Calculated properties

At the r2SCAN with HSE06 band edges level, a Li dopant on a Ca site (Li_Ca) in takedaite (tricalcium diborate) (in the growth that favours it most) (remark: further charges may be stable) shows an E_form at the VBM (q = 0) of 1.47 eV and an E_form at the VBM (q = -1) of 3.03 eV.
According to r2SCAN with HSE06 band edges, a Sn antisite on the Be site (Sn_Be) in Be2Sn2As3P (C2, No. 5) (in the growth that favours it most) (remark: further charges may be stable) has an E_form at the VBM (q = +2) of -0.08 eV and an E_form at the VBM (q = 0) of 2.29 eV.
According to r2SCAN+rVV10 with HSE06 band edges, a F dopant on a Te site (F_Te) in ZnIn2TeSe3 (P1, No. 1) (in the growth that favours it most) has an E_form at the VBM (q = +1) of 0.39 eV, an E_form at the VBM (q = 0) of 1.71 eV, an E_form at the VBM (q = -1) of 2.44 eV and an E_form at the VBM (q = -2) of 4.79 eV.
At the r2SCAN with HSE06 band edges level, a Mn dopant on a Be site (Mn_Be) in wurtzite beryllium selenide (P63mc, No. 186) (in the growth that favours it most) (remark: further charges may be stable) shows an E_form at the VBM (q = -1) of 4.23 eV and an E_form at the VBM (q = -2) of 9.06 eV.
At the r2SCAN with HSE06 band edges level, an Yb dopant on a Ca site (Yb_Ca) in Ca2Sn (dicalcium stannide) (Pnma, No. 62) (site 4c at 0.16 0.25 0.57, in the growth that favours it most) shows an E_form at the VBM (q = +1) of -0.32 eV and an E_form at the VBM (q = 0) of 0.05 eV.
According to r2SCAN with HSE06 band edges, a Li dopant on a Mg site (Li_Mg) in MgGeTeO6 (P-31c, No. 163) (in equilibrium with the phases into which the crystal would decompose) (remark: further charges may be stable) has an E_form at the VBM (q = +1) of 3.06 eV, an E_form at the VBM (q = 0) of 2.41 eV and an E_form at the VBM (q = -1) of 3.67 eV.
At the r2SCAN with HSE06 band edges level, an Al antisite on the Cu site (Al_Cu) in CuAlTeSe (Cc, No. 9) (in the growth that favours it most) (remark: further charges may be stable) shows an E_form at the VBM (q = +2) of -0.04 eV, an E_form at the VBM (q = 0) of 2.57 eV, an E_form at the VBM (q = -1) of 4.99 eV, an E_form at the VBM (q = -2) of 6.82 eV and an E_form at the VBM (q = -3) of 9.83 eV.
At the r2SCAN with HSE06 band edges level, Ti on Al's site in Al2O3 (Pna21) (site 4a at 0.17 0.03 0, in the growth that favours it most) shows an E_form at the VBM (q = +1) of -3.43 eV, an E_form at the VBM (q = -1) of 7.15 eV and an E_form at the VBM (q = -2) of 14.64 eV.
At the r2SCAN with HSE06 band edges level, a P antisite on the Si site (P_Si) in SrSi7P10 (P1, No. 1) (site 1a at 0.67 0.38 0.17, in the growth that favours it most) (remark: further charges may be stable) shows an E_form at the VBM (q = +1) of -0.11 eV, an E_form at the VBM (q = 0) of 1.09 eV and an E_form at the VBM (q = -1) of 2.20 eV.
At the r2SCAN with HSE06 band edges level, Li on Sr's site in Sr2ZrO4 (Pbam) (in the growth that favours it most) shows an E_form at the VBM (q = +1) of 1.67 eV, an E_form at the VBM (q = 0) of 1.84 eV and an E_form at the VBM (q = -1) of 2.88 eV.
At the r2SCAN with HSE06 band edges level, N on O's site in Bi14O16(SeO4)5 (C2) (site 4c at 0.19 0.76 0.95, in equilibrium with the phases into which the crystal would decompose) shows an E_form at the VBM (q = +1) of 3.92 eV, an E_form at the VBM (q = 0) of 5.05 eV and an E_form at the VBM (q = -1) of 6.28 eV.
At the r2SCAN with HSE06 band edges level, a Cl dopant on an O site (Cl_O) in Bi7Ta3O18 (P1, No. 1) (site 1a at 0.12 0.51 0.43, in the growth that favours it most) shows an E_form at the VBM (q = +1) of -0.01 eV, an E_form at the VBM (q = 0) of 3.01 eV and an E_form at the VBM (q = -1) of 6.15 eV.
At the r2SCAN with HSE06 band edges level, a B dopant on an In site (B_In) in MgZrIrIn (F-43m, No. 216) (in the growth that favours it most) shows an E_form at the VBM (q = 0) of 2.60 eV, an E_form at the VBM (q = -1) of 3.52 eV and an E_form at the VBM (q = -2) of 4.79 eV.
According to r2SCAN+rVV10 with HSE06 band edges, a Ga dopant on a Sn site (Ga_Sn) in Sn(IO3)4 (tin(IV) iodate) (P-1, No. 2) (in equilibrium with the phases into which the crystal would decompose) has an E_form at the VBM (q = +2) of 0.86 eV, an E_form at the VBM (q = 0) of 1.46 eV and an E_form at the VBM (q = -1) of 2.25 eV.
At the r2SCAN with HSE06 band edges level, an Y dopant on a Mg site (Y_Mg) in α-PbO2-type magnesium fluoride (in the growth that favours it most) (remark: further charges may be stable) shows an E_form at the VBM (q = +1) of -6.18 eV.
At the r2SCAN with HSE06 band edges level, a Se dopant on a P site (Se_P) in SrCa4P8 (C2/m, No. 12) (site 8j at 0.22 0.35 0.73, in the growth that favours it most) shows an E_form at the VBM (q = +1) of 0.34 eV and an E_form at the VBM (q = -1) of 3.08 eV.